DFT results

r²SCAN predicts that Nb3CrGa2C2 [P3m1] has a mean interband ε2 from 800 to 2500 nm of 34.

r²SCAN gives Au10Zn6Ga [P-31m] a mean interband ε2 from 800 to 2500 nm of 50.

r²SCAN predicts that Pd4GeSi3 [Pm] has a mean interband ε2 from 800 to 2500 nm of 21.

r2SCAN+rVV10 gives La₆SiAs₂S₃ [C2/m] a mean interband ε2 from 800 to 2500 nm of 3.3.

r²SCAN gives YHf₅ [P6̄2m] a mean interband ε2 from 800 to 2500 nm of 35.

r2SCAN+rVV10 gives Nb₂MoS₆ [C2/m] a mean interband ε2 from 800 to 2500 nm of 8.9.

r²SCAN gives Rh₅ZnGa₄ [P4/mmm] a mean interband ε2 from 800 to 2500 nm of 19.

r²SCAN predicts that YSc₄Ru₅ [P4/mmm] has a mean interband ε2 from 800 to 2500 nm of 9.9.

r²SCAN predicts that Y₂FeZn [P4/mmm] has a mean interband ε2 from 800 to 2500 nm of 29.

r²SCAN gives CrMnFe [P3m1] a mean interband ε2 from 800 to 2500 nm of 38.

r²SCAN predicts that NiPdAs4 [P21/c] has a mean interband ε2 from 800 to 2500 nm of 30.

r²SCAN gives ZrMoC₂ [R3̄m] a mean interband ε2 from 800 to 2500 nm of 35.

r2SCAN+rVV10 predicts that Ba₂AuAs₃ [Fmmm] has a mean interband ε2 from 800 to 2500 nm of 8.9.

r²SCAN predicts that Y₇Pt₂S₂ [Imm2] has a mean interband ε2 from 800 to 2500 nm of 26.

r²SCAN predicts that CaIr₆Al₁₂ [R3̄m] has a mean interband ε2 from 800 to 2500 nm of 28.

r²SCAN gives PtCuAu3 [C2/c] a mean interband ε2 from 800 to 2500 nm of 24.